{"formula": "CaYPtAu", "sg": "Amm2", "xc": "r2SCAN", "mean net atomic charge of Ca from Bader analysis [e]": 1.39, "mean net atomic charge of Y from Bader analysis [e]": 1.75, "mean net atomic charge of Pt from Bader analysis [e]": -1.72, "mean net atomic charge of Au from Bader analysis [e]": -1.41}
{"formula": "FeV2Se4", "sg": "Cm", "xc": "r2SCAN", "mean net atomic charge of Fe from Bader analysis [e]": 1.02, "mean net atomic charge of V from Bader analysis [e]": 1.35, "mean net atomic charge of Se from Bader analysis [e]": -0.93}